[PET-OMAD-S (machine-learned potential)] BaCaZnTe₃ [Cmcm, no. 63]: volume of the conventional unit cell (Z = 4) = 766.9 Å³, volume per atom = 31.95 Å³
[SevenNet-0 (machine-learned potential)] Ru5Cu3 [Im-3m]: volume of the conventional unit cell = 213.2 Å³, number of atoms in the cell = 16, volume per atom = 13.32 Å³
[DFT-PBEsol] NbRe [Cmme, no. 67]: volume of the conventional unit cell = 127.5 Å³, number of formula units Z = 4, volume per atom = 15.94 Å³
[MACE-MPA-0 (machine-learned potential)] Ru₃IrO₈ [Cmmm, no. 65]: volume of the conventional unit cell (Z = 2) = 263.9 Å³